CsTi$_{20}$N$_{24}$ (cesium titanium nitride) (space group P$\bar{3}$m1) was studied in r²SCAN, where its volume of the unit cell (Z = 1) equals 542.7 Å³. Sc$_{5}$Al$_{9}$Si$_{4}$ (scandium aluminum silicide) (space group C2/m) was studied in GGA-PBE, where its unit cell volume (Z = 2) equals 622.4 Å³. Cr$_{5}$Se$_{6}$ (chromium selenide) (space group P$\bar{3}$1c) was studied in r²SCAN, where its conventional cell volume (22 atoms) equals 436.0 Å³ and its volume per atom equals 19.82 Å³. Within GGA-PBEsol, Zr$_{3}$CoSi$_{2}$ (zirconium cobalt silicide) (space group Pnma) is found to have a conventional cell volume (Z = 4) of 414.7 Å³. Within DFT-LDA, TiSeTe (space group P$\bar{3}$m1) is found to have a volume of the unit cell of 131.6 Å³ and a number of atoms in the cell of 6. Within GGA-PBEsol, orthorhombic tridymite (silica) (space group C222$_{1}$) is found to have a conventional cell volume of 369.2 Å³ and a number of atoms in the cell of 24. Within r²SCAN, Sr2Mn5Sb4F2 (space group P-4m2) is found to have a unit cell volume (13 atoms) of 304.5 Å³. ScTi$_{2}$BiO$_{6}$ (scandium titanium bismuth oxide) (space group I4mm) was studied in r²SCAN, where its unit-cell volume (20 atoms) equals 295.8 Å³. WMoCSi (space group Pmm2) was studied in GGA-PBEsol, where its volume of the conventional unit cell (Z = 1) equals 50.75 Å³. Within SevenNet-0 (machine-learned potential), ordered Sr$_{0.5}$Ca$_{0.5}$AuGa (space group P$\bar{3}$m1) is found to have a unit cell volume (6 atoms) of 143.5 Å³. Na2MgCrF7 (space group Imma) was studied in r²SCAN+U, where its volume of the conventional unit cell (Z = 4) equals 537.7 Å³. Within r²SCAN, Cu2Ag (space group I4/mmm) is found to have a cell volume V of 80.77 Å³ and a number of atoms in the cell of 6. HgPb2ZnSeTe3 (space group Pmm2) was studied in GGA-PBEsol, where its unit cell volume equals 291.0 Å³ and its number of formula units Z equals 1. Zr$_{3}$TiO$_{8}$ (zirconium titanium oxide) (space group P$\bar{4}$m2) was studied in MACE-MPA-0+D3(BJ) (machine-learned potential), where its unit cell volume equals 133.9 Å³ and its number of formula units Z equals 1. Pr$_{2}$O$_{3}$ (praseodymium(III) oxide) (space group P$\bar{3}$m1) was studied in r²SCAN, where its unit cell volume (Z = 1) equals 76.18 Å³. ordered HgS$_{0.5}$Te$_{0.5}$ (space group Pmc2$_{1}$) was studied in HSE, where its cell volume (8 atoms) equals 244.2 Å³.